Calculations on Ga5BN6 (P3m1) with DFT (r2SCAN) yield a lowest optical phonon frequency at Γ (imaginary shown as negative) of 71.06 cm-1, an average high-frequency dielectric constant of 5.408, a long-wavelength refractive index n∞ averaged over polarisation directions of 2.325 and a birefringence (ne − no) of -0.019.